DFT results

tetragonal FeMgGe (P4/nmm)
functional: r2SCAN+DMFT at 600 K with a fixed double counting
daylight transmittance of a metal's 10 nm film by DMFT: 26 %
paramagnet's gap in DMFT's optics: 0.0 eV
weight of the conductivity under 0.5 eV by DMFT, as a share of the bands': 74 %
absorption coefficient at 5000 nm by DMFT: 18.3 per μm
reflectance at 5000 nm by DMFT: 76 %
solar absorptance of a flat surface by DMFT: 47.3 %